Task: estimate the r2SCAN+D3(BJ) result for HfMo2S8 (P-3m1).
Answer: volume of the unit cell 275.3 Å³ and number of formula units Z 1

Task: estimate the DFT-r2SCAN result for EuAgP (P63/mmc).
Answer: volume of the unit cell (6 atoms) 132.7 Å³

Task: estimate the DFT (LDA) result for MgSc2Ru (P4/mmm).
Answer: volume of the unit cell 76.13 Å³, number of formula units Z 1 and volume per atom 19.03 Å³

Task: estimate the DFT-PBEsol result for Na2LaYS4 (P2/m).
Answer: volume of the unit cell 187.5 Å³, number of formula units Z 1 and volume per atom 23.43 Å³

Q: What does r2SCAN+rVV10 give for Ba6Pt2HI3 (C2/m)?
A: The volume of the unit cell (24 atoms) is 887.0 Å³.

Task: estimate the DFT-r2SCAN result for CoAs (P63/mmc).
Answer: volume of the unit cell 54.16 Å³ and number of atoms in the cell 4

Task: estimate the r2SCAN+D3(BJ) result for ZrTiSe2Te2 (P2/m).
Answer: volume of the unit cell 159.7 Å³ and number of formula units Z 1

Task: estimate the DFT-PBEsol result for Cu2CdSnSeTe3 (Cm).
Answer: volume of the unit cell (Z = 2) 449.1 Å³

Task: estimate the DFT-PBEsol result for AlGa7C2O8 (P1).
Answer: volume of the unit cell 243.2 Å³ and number of formula units Z 1

Q: What does PET-OMat-S (machine-learned potential) give for SrPd2Ge2 (I4/mmm)?
A: The volume of the unit cell is 205.4 Å³ and the number of atoms in the cell is 10.

Task: estimate the DFT-r2SCAN result for Ag2CdSiSeTe3 (P1).
Answer: volume of the unit cell (Z = 2) 480.1 Å³

Q: What does r2SCANh give for Na2HgSiSe4 (I-4)?
A: The volume of the unit cell is 447.4 Å³, the number of atoms in the cell is 16 and the volume per atom is 27.96 Å³.